Q: What does DFT (r2SCAN) give for tetragonal Sr2Rh3As4 [P4mm, no. 99]?
A: The hull distance is 55 meV per atom, the atomization energy per atom is 4.35 eV atom⁻¹, the N(EF) is 0.45 per eV per atom, the bare linear specific-heat coefficient γb is 9.45 mJ/(mol K²) and the volumetric mass density is 7.11 g/cc.

Task: estimate the DFT (r2SCAN) result for Y2NiIrSi4 [Amm2].
Answer: hull distance 23 meV per atom, atomization energy per atom 5.77 eV atom⁻¹, N(EF) 0.38 per eV per atom, bare linear specific-heat coefficient γb 7.12 mJ/(mol K²), volumetric mass density 6.60 g/cc and ΔEf with SOC -0.926 eV atom⁻¹

Task: estimate the DFT (r2SCAN) result for tetragonal SrAg2GaS4 [I-42m, no. 121].
Answer: hull distance 11 meV per atom, atomization energy per atom 3.72 eV atom⁻¹, N(EF) 0.42 per eV per atom, bare linear specific-heat coefficient γb 8.00 mJ/(mol K²) and volumetric mass density 4.78 g/cc

Task: estimate the DFT (r2SCAN) result for tetragonal VW6Mo [P4/mmm, no. 123].
Answer: hull distance 1 meV per atom, atomization energy per atom 7.32 eV atom⁻¹, N(EF) 0.37 per eV per atom, bare linear specific-heat coefficient γb 7.04 mJ/(mol K²), volumetric mass density 16.7 g/cc and ΔEf with SOC -0.049 eV atom⁻¹